We ran PBEsol+DMFT on Al₄CuPtRh₂ (#166) and found that its largest lasting moment of a d shell in the paramagnet is 0.046 μB, its largest instantaneous moment of a d shell is 1.091 μB and its mass enhancement of the quasiparticles is 1.047.

When a (1 0 0)-oriented surface of As₄Ca₃Ge₂ (#14) (top layer Ca (out of CaGe), then a half layer of As, As, Ge (out of CaGe) and 2 Ca, from the bulk band edges) is calculated with HSE06 hybrid DFT, the surface electron affinity is 2.24 eV.

We ran r2SCAN meta-GGA on AsNZr₂ (#194) and found that its unscreened plasma energy of free electrons is 3.07 eV, its least unscreened plasma energy over polarisations is 2.64 eV, its lowest plasmon is 19.21 eV, its sunlight absorbed by an opaque piece is 44 %, its daylight through a 10 nm film is 28 % and its width of hyperbolic range is 0.00 eV.

When LiVSeS (P-3m1) is calculated with HSE06 hybrid DFT, the calculated band gap is 1.39 eV.

We ran r²SCAN+U on CaTi11O20 (P-1) and found that its field gradient Vzz (Ca) is -1.86 ×10²¹ V/m², its field gradient's asymmetry (Ca) is 0.07, its quadrupole coupling size (Ca) is 1.84 MHz and its highest NQR line (Ca) is 0.393 MHz.

When AsInS (#11) is calculated with r²SCAN+rVV10, the density is 5.65 g/cm³.

We ran r2SCAN meta-GGA on PSnTi₂ (#160) and found that its states at the Fermi level is 0.67 per eV per atom.

We ran r2SCAN meta-GGA on Ca₂Mg₃Pd (#166) and found that its Drude plasma energy (mean over directions) is 5.041 eV, its Drude plasma energy (in the basal plane) is 5.054 eV, its Drude plasma energy (along c) is 5.015 eV, its resistivity times mean free path, ρλ (mean over directions) is 14.30 10⁻¹⁶ Ω m², its resistivity times mean free path, ρλ (in the basal plane) is 13.93 10⁻¹⁶ Ω m² and its resistivity times mean free path, ρλ (along c) is 15.10 10⁻¹⁶ Ω m².

We ran r2SCAN meta-GGA on Ca2MgZn6 (P-3m1) and found that its elastic constant (C11) is 76.4 GPa, its elastic constant (C12) is 33.1 GPa, its elastic constant (C13) is 43.7 GPa, its elastic constant (C33) is 81.2 GPa, its elastic constant (C44) is 24.1 GPa and its elastic constant (C14) is 16.1 GPa.

We ran r2SCAN meta-GGA on AgF₆MgRh (#163) (absolute temperature 300 K) and found that its median speed (heat carriers along the worst direction) is 1.2 km/s and its median lifetime (heat carriers along the worst direction) is 5.4 ps.

We ran r²SCAN+D3(BJ) on S₂Sn (#166) and found that its lowest optical phonon at the zone centre (negative if imaginary) is 22.92 cm⁻¹.

When ottemannite S₃Sn₂ is calculated with r²SCAN+rVV10 and r²SCAN, the strongest infrared line is 185 cm-1, the strongest infrared line's intensity is 568 km/mol, the total infrared intensity is 2335 km/mol and the highest polar longitudinal frequency is 321 cm-1.

When O₃PTl (#14) is calculated with HSE06 hybrid DFT, the calculated least direct gap is 5.27 eV, the calculated band gap with spin-orbit coupling is 4.87 eV and the calculated least direct gap with spin-orbit coupling is 5.09 eV.

We ran PET-OMat-S (machine-learned potential) on Ga2Al2AsSb3 (P3m1) (remark: without LO-TO splitting) and found that its top optical phonon is 320 cm⁻¹.

We ran r²SCAN with HSE06 band edges on an O interstitial in Ba₂O₁₆Zr₇ (#148) (at the defect's most favorable μ limit) (remark: further charges may be stable) and found that its formation energy with Fermi level in mid gap is 1.43 eV.

When CsLuNiO₃ (#63) is calculated with r²SCAN+U, the mean Bader basin volume (Cs) is 33.4 Å³, the mean Bader basin volume (Lu) is 12.1 Å³, the mean Bader basin volume (Ni) is 11.1 Å³ and the mean Bader basin volume (O) is 16.1 Å³.